Calculated properties

monoclinic Sn4BiPTe4 in #8, temperature: 300
functional: PET-OMat, anharmonic (SCPH), static frequency at 300 K, on a structure that the potential relaxed and DFT didn't
static frequency of the lowest Γ-point optical phonon at 300 K from SCPH with a machine-learned potential: 33 cm-1